Formula; Space group; Case; Method; Lowest zone-centre optic mode frequency (negative when imaginary) [cm⁻¹]
MnPt8; I4/mmm, No. 139; under +4.5% shear between [100] and [001]; r²SCAN; 92.19